First-principles data

| Compound | Method | Remark | Result |
|---|---|---|---|
| ZrS(001) [P4/nmm]/Au(111) [Fm-3m] interface | r2SCAN+rVV10 | - | ideal work of separation 1.07 J/m^2; closest atomic contact across the interface 2.72 Å; Φ(ZrS) − Φ(Au) -1.93 eV |
| TaRu(110) [P4/mmm]/Al4C3(0001) [R-3m] interface | r2SCAN+rVV10 | this method failed a lab check: work of separation | ideal work of separation 2.36 J/m^2 |
| Pd(100) [Fm-3m]/Pd20Te7(01-12) [R-3] interface | r2SCAN+rVV10 | - | ideal work of separation 2.84 J/m^2; closest atomic contact across the interface 2.47 Å; Φ(Pd) − Φ(Pd20Te7) 0.464 eV |
| Rh(111) on top of MnP-type PtSi(011) | r2SCAN+rVV10 | this method failed its lab check | ideal work of separation 3.82 J/m^2; work of adhesion Wad (at most 2γ_metal) 3.82 J/m^2; θc 64 degrees |
| Ti3AlC2(0001) [P6_3/mmc]/Cu(100) [Fm-3m] interface, lattice match 3 | r2SCAN+rVV10 | - | ideal work of separation 4.28 J/m^2; closest atomic contact across the interface 2.55 Å; Φ(Ti3AlC2) − Φ(Cu) 0.284 eV |
| RuAl(111) [Pm-3m]/BaB2O4(11-20) [R3c] interface | r2SCAN+rVV10 | this method failed a lab check: work of separation | ideal work of separation 1.18 J/m^2 |
| Ge4As2Te7(0001) [R-3m]/ZrO2(101) [P4_2/nmc] interface | r2SCAN+rVV10 | - | ideal work of separation 0.349 J/m^2; closest atomic contact across the interface 3.00 Å; interface dipole potential step ΔV -0.253 eV |
| ZrSi2(010) [Cmcm]/Cu2CdSnS4(001) [I-42m] interface | r2SCAN+rVV10 | this method failed a lab check: work of separation | ideal work of separation 2.39 J/m^2 |
| KDyS2(0001) [R-3m]/CaZn2As2(0001) [P-3m1] interface | r2SCAN+rVV10 | - | ideal work of separation 0.336 J/m^2; closest atomic contact across the interface 3.33 Å; interface dipole potential step ΔV -1.71 eV |
| WP2(111) [Cmc2_1]/Sb2S3(100) [Pnma] interface | r2SCAN+rVV10 | this method failed a lab check: work of separation | ideal work of separation 0.94 J/m^2 |
| ZrTe(11-20) [P-6m2]/NbGe2(10-10) [P6_222] interface | r2SCAN+rVV10 | - | ideal work of separation 2.09 J/m^2; closest atomic contact across the interface 2.70 Å; Φ(ZrTe) − Φ(NbGe2) -0.11 eV |
| Fm-3m Cs2SnCl6(110) on F-43m ScNiBi(110) | r2SCAN+rVV10 | - | ideal work of separation 0.88 J/m^2; closest atomic contact across the interface 2.31 Å; interface dipole potential step ΔV 1.11 eV |
| BiScO3(010) [Cc]/BAs(110) [F-43m] interface | r2SCAN+rVV10 | - | ideal work of separation 1.57 J/m^2; closest atomic contact across the interface 1.38 Å |
| SrSnO3(001) [Pnma]/InGaSb2(100) [P-4m2] [zincblende (110)] interface | r2SCAN+rVV10 | - | ideal work of separation 1.03 J/m^2; closest atomic contact across the interface 1.89 Å; interface dipole potential step ΔV -0.56 eV |
| Ag3PO4(110) [P-43n]/InGaAs2(100) [P-4m2] [zincblende (110)] interface | r2SCAN+rVV10 | - | ideal work of separation 1.13 J/m^2; closest atomic contact across the interface 1.92 Å; interface dipole potential step ΔV 0.38 eV |
| Cu(001) on top of HfO2(210) (polar orthorhombic hafnia type) | r2SCAN+rVV10 | this method failed a lab check: a work of adhesion's change between two substrates | ideal work of separation 1.23 J/m^2; work of adhesion Wad (at most 2γ_metal) 1.23 J/m^2; θc 113 degrees |
| La2Hf2O7(110) [Fd-3m]/SnSb2Te4(0001) [R-3m] interface | r2SCAN+rVV10 | - | ideal work of separation 0.27 J/m^2; closest atomic contact across the interface 3.19 Å; interface dipole potential step ΔV -0.02 eV |
| BaF2(110) [Fm-3m]/CaPtO3(110) [Cmcm] interface | r2SCAN+rVV10 | - | ideal work of separation 1.01 J/m^2; closest atomic contact across the interface 2.07 Å; interface dipole potential step ΔV -1.91 eV |
| Ti2AlC(0001) [P6_3/mmc]/GeSe(100) [Pnma] interface | r2SCAN+rVV10 | this method failed a lab check: work of separation | ideal work of separation 3.28 J/m^2 |
| TiS3(001) [P2_1/m]/NiFe2O4(100) [Imma] [spinel (110)] interface | r2SCAN+rVV10 | - | ideal work of separation 0.44 J/m^2; closest atomic contact across the interface 2.56 Å; interface dipole potential step ΔV -0.50 eV |
| Co2FeAl(110) [Fm-3m]/LaInO3(100) [Pnma] interface | r2SCAN+rVV10 | this method failed a lab check: work of separation | ideal work of separation 2.08 J/m^2 |
| ZrAl3(001) [I4/mmm]/LaInO3(001) [Pnma] interface | r2SCAN+rVV10 | this method failed a lab check: work of separation | ideal work of separation 2.51 J/m^2 |
| SnSe2(0001) [P-3m1]/NdNbO4(22-1) [C2/c] interface | r2SCAN+rVV10 | - | ideal work of separation 0.440 J/m^2; closest atomic contact across the interface 2.63 Å; interface dipole potential step ΔV -0.137 eV |
| Ti2InN(0001) [P6_3/mmc]/BiGaO3(001) [Pcca] interface | r2SCAN+rVV10 | this method failed a lab check: work of separation | ideal work of separation 2.88 J/m^2 |